ZrAl5C4 (space group P3m1, No. 156) was studied in r²SCAN, where its volume of the unit cell (Z = 1) equals 126.7 Å³.